Calculated properties

Hg₃Zn₂STe₄ (#8) was studied in MACE-MPA-0 (machine-learned potential), where its K_0 equals 38 GPa.

TaIrTe4 (Cm) was studied in r2SCAN+rVV10, where its Ir 5d PDOS at E_F (states/eV/Ir atom) equals 0.021, its Ta 5d PDOS at E_F (states/eV/Ta atom) equals 0.14, its Te 5s PDOS at E_F (states/eV/Te atom) equals 0.001 and its Te 5p PDOS at E_F (states/eV/Te atom) equals 0.061.

Within DFT-r2SCAN, NiPd4 (I4/m) is found to have a ρ_calc of 11.25 g cm⁻³, a decomposition energy (negative if stable) of 24 meV/atom, a cohesive energy of 4.20 eV/atom and a DOS at E_F of 0.93 per eV per atom.

Conduction-band electrons in Zn₃HgO₄ (#31) was studied in r2SCAN with spin–orbit coupling (remark: The undoped crystal's own electrons and holes change the coefficient by 10 μV/K or more up to 10¹⁸ per cm³ at 300 K, up to 10¹⁹ at 600 K and up to 10¹⁹ at 900 K, and the second set's often at heavier doping and lower temperature too. Those values hang on the gap, and on giving electrons and holes the same relaxation time. r2SCAN usually makes a gap too narrow. HSE06 gives these bands a gap of 1.22 eV), where its maximum PF/τ at room temperature equals 0.82 ×10¹⁰ W/(m K² s), its maximum PF/τ at 600 K equals 2.8 ×10¹⁰ W/(m K² s) and its maximum PF/τ at 900 K equals 6.0 ×10¹⁰ W/(m K² s).

The (111) surface of Pt5Ge (C2/m) was studied in DFT-r2SCAN (remark: perhaps lowered by a distortion), where its E_surf equals 1.4 J m⁻².

Sb on the W site (SbW) in D019 Ir₃W (Sb doping level: 25%) was studied in optB86b-vdW, where its mean density of states in a window of roughly ±0.4 eV centred on E_F equals 0.560 states/eV per atom.

IrTaTi₄ (#12) was studied in DFT-r2SCAN, where its average Bader volume of Ti equals 11.9 Å^3, its average Bader volume of Ta equals 22.9 Å^3 and its average Bader volume of Ir equals 27.4 Å^3.

CrCeSbO₆ (#163) was studied in r2SCAN+U shifted to the HSE06 gap, where its real part of the refractive index at 589 nm with the electric field perpendicular to c equals 2.26 and its real part of the refractive index for E ∥ c at 589 nm equals 2.30.

Cu₅PS₄Cl₂ (#38) was studied in r2SCAN shifted to the HSE06 gap, where its theoretical absorption onset energy minus bandgap equals 0.10 eV, its absorption threshold for vertical transitions at α = 10 μm⁻¹ equals 3.06 eV, its absorption coefficient at 589 nm from direct transitions equals 0.00 per μm and its ideal PCE at 0.5 μm absorber thickness (direct transitions only) equals 8.5 %.

Within DFT-HSE06, the Ta-Mg pair (TaZr–MgZr) in monoclinic zirconium oxide is found to have a metastable (0/-1) charge transition level above the VBM of 0.85 eV and a metastable (0/-1) charge transition level below the CBM of 4.36 eV.

Within DFT-HSE06, NbEuPrSrO₆ (#2) (remark: 4f levels left out) is found to have a theoretical VBM–CBM gap of 1.6 eV.

3R-tantalum(IV) sulfide was studied in optB88-vdW, where its mean density of states in a window of roughly ±0.4 eV centred on E_F equals 0.643 states/eV per atom.

Within HSE12, simple cubic barium bismuthate (remark: doubtful: the cells may differ in a second way, such as a distortion that only some of them made, so their differences needn't come from the stated change) is found to have a mean density of states in a window of roughly ±0.4 eV centred on E_F of 0.120 states/eV per atom.

Within DFT-r2SCAN, Ba₂YB₂O₆Cl (#11) (at 300 kelvin) is found to have an ω at 50% κ_ph accumulation (100 nm grains) of 49 cm-1 and an ω at 90% κ_ph accumulation (100 nm grains) of 250 cm-1.

La10Bi3Sb3 (P-62m) was studied in r2SCAN+rVV10, where its unscreened plasma frequency equals 2.17 eV, its √⟨v_F²⟩ equals 3.19 ×10⁵ m/s, its ρ_0λ product equals 39.0 ×10⁻¹⁶ Ω m², its lowest free-carrier plasma energy equals 1.73 eV, its maximum plasma frequency equals 2.85 eV and its ρ × λ (best axis) equals 25.5 ×10⁻¹⁶ Ω m².

Within r2SCAN+rVV10 shifted to the HSE06 gap, TaOBr₂Cl (#12) is found to have a refractive index along the b axis at 589 nm of 2.20, an index of refraction at 589 nm along a principal axis tilted 42° from a of 2.22 and a n (λ = 589 nm, E at 15° to c) of 2.38.

Within DFT-HSE06, VCrMg₃₀O₃₂ (#123) is found to have a largest absolute integrated magnetization in any Cr atomic sphere of 3.18 μB and a largest absolute integrated magnetization in any V atomic sphere of 2.23 μB.

YRu4B4 (I41/acd) was studied in DFT-r2SCAN, where its unscreened plasma frequency equals 2.20 eV, its √⟨v_F²⟩ equals 1.62 ×10⁵ m/s, its ρ_0λ product equals 17.8 ×10⁻¹⁶ Ω m², its lowest free-carrier plasma energy equals 1.82 eV, its maximum plasma frequency equals 2.36 eV and its ρ × λ (best axis) equals 15.6 ×10⁻¹⁶ Ω m².

Within DFT-r2SCAN, Ir₅RuCr₆ (#71) is found to have a modulus of the Cr atomic spin moment with SO coupling of 2.62 μB.

Zn₃MgS₄ (#215) (at 600 kelvin) was studied in DFT-r2SCAN, where its ω at 50% κ_ph accumulation (100 nm grains) equals 60 cm-1 and its ω at 90% κ_ph accumulation (100 nm grains) equals 126 cm-1.

Within r2SCAN+U, MnIn(BO3)2 (P-1) is found to have an average Bader volume of Mn of 7.9 Å^3, an average Bader volume of In of 11.4 Å^3, an average Bader volume of B of 1.5 Å^3 and an average Bader volume of O of 12.6 Å^3.

Holes in the valence band of corundum-type Nb₂Mg₄O₉ was studied in r2SCAN with spin–orbit coupling, where its thermoelectric power at room temperature and a carrier density of 1e+18 cm⁻³ equals 737 μV/K, its thermoelectric power at room temperature and a carrier density of 1e+19 cm⁻³ equals 539 μV/K, its thermoelectric power at room temperature and a carrier density of 1e+20 cm⁻³ equals 344 μV/K and its thermoelectric power at room temperature and a carrier density of 1e+21 cm⁻³ equals 167 μV/K.

Within DFT-r2SCAN, indium(I) tetrafluoroborate (#31) is found to have a phonon frequency ω of the mode with the highest Raman intensity of 764 cm-1, an area percentage of the strongest Raman peak of 35, a scattering efficiency of the strongest Raman line of 17 ×10⁻⁹ per cm per sr, a Raman efficiency (total) of 49 ×10⁻⁹ per cm per sr and an average electronic dielectric constant of 2.36.

K2Rb2SeSO6 (P3m1) was studied in HSE06+BSE, where its E_B of the lowest-lying direct exciton equals 2.008 eV, its lowest bright exciton energy equals 4.101 eV and its refractive index n at 589 nm with electron-hole interaction equals 1.727.

Within DFT-r2SCAN, Sr4AgIn3 (P4/mmm) is found to have a Sr 4d PDOS at E_F (states/eV/Sr atom) of 0.45, an Ag 4d PDOS at E_F (states/eV/Ag atom) of 0.026, an In 5s PDOS at E_F (states/eV/In atom) of 0.034 and an In 5p PDOS at E_F (states/eV/In atom) of 0.64.

Within DFT-r2SCAN, MgRb₂GeTe₄ (#121) ((100) in-plane biaxial strain of +0.8%) is found to have a lowest Γ-point phonon frequency excluding acoustic modes (imaginary reported as negative) of 47.26 cm-1.

Within DFT-HSE06, CoBa₃O₄ (#15) is found to have a theoretical direct band gap of 3.49 eV.

Within r2SCAN+rVV10, a tin(IV) selenide(101̄7) slab (#166) (Se-terminated, with Sn beneath) is found to have an isotropic surface stress f (tensile positive) of 0.4 N/m.

Within DFT-r2SCAN, InAlCu₂O₄ (#166) is found to have a K_0 of 158 GPa.

trigonal HfSe₂(0001)/rhombohedral RbLaS₂(0001) was studied in r2SCAN+rVV10 with HSE06 band edges, where its valence band offset E_v(HfSe₂) − E_v(RbLaS₂) equals -0.37 eV and its conduction band offset E_c(HfSe₂) − E_c(RbLaS₂) equals -2.80 eV.

C₁₂H₂₁N₂NaS (#2) was studied in r2SCAN+rVV10, where its number of electrons in occupied 3p states per S atom equals 4.6 and its DOS-weighted average of E − E_VBM over occupied S 3p states equals -1.34 eV.

Zn₂₃Sc₆Si (#225) was studied in DFT-r2SCAN, where its electric field gradient (EFG) V_zz at scandium nuclei equals 0.12 ×10²¹ V/m², its quadrupole asymmetry parameter for scandium equals 0.00, its magnitude of C_Q(Sc) equals 0.641 MHz, its max. NQR freq. (Sc) equals 0.137 MHz and its electric field gradient (EFG) V_zz at silicon nuclei equals 0.00 ×10²¹ V/m².